First-principles data

We ran HSE06+D3 on TlGaO₂(OH)₂ in Pnma, No. 62 and found that its E_f is -1.2 eV atom⁻¹. We ran r2SCAN on Ba₂Cu₂Zn₁₅ in R-3m, No. 166 and found that its E_f is -0.1 eV atom⁻¹. We ran r2SCAN on InZr₃N₅ in Cm, No. 8 and found that its E_f is -1.3 eV atom⁻¹. When TaNb7N12 in Pm is calculated with PET-OMAD-S (machine-learned potential), the E_f is -1.2 eV atom⁻¹.